Calculations on Bi1 I1 Se1 (space group Pnma) (300 K) with r2SCAN+rVV10 yield a median speed (heat carriers along the best direction) of 1.1 km/s and a median lifetime (heat carriers along the best direction) of 8.8 ps. Calculations on Hf1 Na2 S1 Te2 (space group C2/m) with r2SCAN+rVV10 yield a field gradient Vzz (Hf) of 3.34 ×10²¹ V/m², a field gradient's asymmetry (Hf) of 0.31, a quadrupole coupling size (Hf) of 272 MHz, a highest NQR line (Hf) of 57.7 MHz, a field gradient Vzz (Te) of -9.01 ×10²¹ V/m² and a field gradient's asymmetry (Te) of 0.34. Calculations on Au1 Co1 Se2 (space group P6₃/mmc) with hybrid DFT (HSE06) yield a calculated least direct gap of 1.84 eV, a calculated band gap with spin-orbit coupling of 0.34 eV and a calculated least direct gap with spin-orbit coupling of 1.81 eV. With DFT (PBEsol), we obtain for InAlZnO4 (space group R3m) a formation energy of -2.11 eV/atom.